Q: What does r²SCAN give for PdLiH2 in R-3m?
A: The unit cell volume (hexagonal axes, Z = 3) is 101.2 Å³.

Q: What does SevenNet-l3i5 (machine-learned potential) give for IrNb8 in I4/mmm?
A: The unit cell volume (18 atoms) is 323.2 Å³ and the volume per atom is 17.95 Å³.

Q: What does optB88-vdW give for SnGe3O8 in Immm?
A: The unit cell volume is 252.5 Å³, the number of formula units Z is 2 and the volume per atom is 10.52 Å³.

Q: What does MACE-MPA-0 (machine-learned potential) give for YScNi2Zn in Imm2?
A: The unit cell volume is 174.2 Å³, the number of formula units Z is 2 and the volume per atom is 17.42 Å³.

Task: estimate the r²SCAN result for Zr24CaNa9N36 in P2/m.
Answer: unit cell volume (70 atoms) 934.5 Å³

Task: estimate the r²SCAN result for W3Zr5 in P4/mmm.
Answer: unit cell volume (Z = 1) 160.2 Å³

Q: What does GGA-PBE give for Ta2Li2P3Cl3 in Amm2?
A: The unit cell volume is 373.4 Å³ and the number of atoms in the cell is 20.

Task: estimate the r²SCAN result for Ga2CdSiP4 in I-42m.
Answer: unit cell volume 332.0 Å³ and number of atoms in the cell 16

Task: estimate the optB88-vdW result for tr3-calcium disilicide.
Answer: unit cell volume (hexagonal axes) 203.9 Å³ and number of atoms in the cell 9

Task: estimate the PET-OMat-S (machine-learned potential) result for IrMgGe in P4/nmm.
Answer: unit cell volume 105.4 Å³ and number of atoms in the cell 6

Q: What does PET-OMat-S (machine-learned potential) give for germanium in Cmcm?
A: The unit cell volume (24 atoms) is 620.5 Å³.

Q: What does r²SCAN give for Ir3Ca2Ge4 in Cmce?
A: The unit cell volume is 631.8 Å³ and the number of formula units Z is 4.

Task: estimate the GGA-PBE result for manganous oxide in I-4m2.
Answer: unit cell volume (Z = 2) 51.45 Å³

Task: estimate the r2SCAN+rVV10 result for Sc2SnSiSe6 in P-1.
Answer: unit cell volume 549.8 Å³ and number of formula units Z 2

Q: What does EAM (force field) give for Pb14PtPd5 in I4mm?
A: The unit cell volume (Z = 2) is 1095 Å³ and the volume per atom is 27.39 Å³.

Q: What does SevenNet-0 (machine-learned potential) give for AuTl2K3O2Te in P-4m2?
A: The unit cell volume is 267.2 Å³ and the number of atoms in the cell is 9.